DFT results

| Compound | Symmetry | Functional | Result | expt. |
|---|---|---|---|---|
| cubic Ca₂AuAs | Fm-3m, no. 225 | r2SCAN | mass density 6.20 g/cc; E_hull (compound itself excluded from the hull) 57 meV/atom; cohesive energy 3.71 eV/atom | - |
| orthorhombic CsGaSbBr₇ | Cmc2₁, no. 36 | r2SCAN+rVV10 | mass density 4.17 g/cc; E_hull (compound itself excluded from the hull) 22 meV/atom; cohesive energy 2.79 eV/atom | - |
| orthorhombic K₂TeS₂ | Cmc2₁, no. 36 | r2SCAN | mass density 3.02 g/cc; E_hull (compound itself excluded from the hull) -12 meV/atom; cohesive energy 2.95 eV/atom | - |
| monoclinic AgScF₆ | P2₁/c, no. 14 | r2SCAN+rVV10 | mass density 4.05 g/cc; E_hull (compound itself excluded from the hull) 17 meV/atom; cohesive energy 4.30 eV/atom | - |
| Re2BeB2 | Cmmm | r2SCAN | mass density 13.97 g/cc; E_hull (compound itself excluded from the hull) 170 meV/atom; cohesive energy 6.50 eV/atom; N(E_F) 0.26 per eV per atom | - |
| monoclinic NiPO₄ | C2/c, no. 15 | r2SCAN+rVV10 | mass density 4.35 g/cc; cohesive energy 5.12 eV/atom; N(E_F) 0.09 per eV per atom | - |
| Ho5In3 | I4/mcm | PBEsol | mass density 8.91 g/cc; N(E_F) 0.82 per eV per atom | - |
| La2B3C5 | Amm2 | PBE | mass density 5.38 g/cc; E_hull (compound itself excluded from the hull) 80 meV/atom; cohesive energy 6.93 eV/atom; N(E_F) 0.25 per eV per atom | - |
| monoclinic CrF₂ | C2/m, no. 12 | PBE | mass density 3.01 g/cc; cohesive energy 4.30 eV/atom | CrF2 (P21/c): cohesive energy 4.75 eV per atom (heats of formation); CrF2 (monoclinic, P21/c): density 3.79 g/cm³ |
| cubic Cu₂ZnO₄ | Fd-3m, no. 227 | r2SCAN+rVV10 | mass density 6.08 g/cc; E_hull (compound itself excluded from the hull) -24 meV/atom; cohesive energy 4.03 eV/atom | - |
| tetragonal BaRhGe₃ | I4mm, no. 107 | r2SCAN | mass density 7.17 g/cc; E_hull (compound itself excluded from the hull) 10 meV/atom; cohesive energy 4.41 eV/atom; N(E_F) 0.35 per eV per atom | - |
| rhombohedral LiNbNi₂As₂ | R3m, no. 160 | r2SCAN | mass density 6.83 g/cc; E_hull (compound itself excluded from the hull) 1 meV/atom; cohesive energy 4.42 eV/atom | - |
| MgV8O9 | P-1 | r2SCAN | mass density 5.46 g/cc; cohesive energy 5.89 eV/atom | - |
| hexagonal GeH | P6₃/mmc, no. 194 | vdW-DF3-opt2 | mass density 2.88 g/cc; E_hull (compound itself excluded from the hull) 143 meV/atom | - |
| monoclinic ordered CuTe₀.₅Se₀.₅ | P2₁, no. 4 | r2SCAN+rVV10 | mass density 6.61 g/cc; E_hull (compound itself excluded from the hull) 83 meV/atom; cohesive energy 3.42 eV/atom; N(E_F) 0.08 per eV per atom | - |
| AgIO4 | I41/a | r2SCAN+D4 | mass density 5.92 g/cc; E_hull (compound itself excluded from the hull) 140 meV/atom | density 5.57 g/cm³ |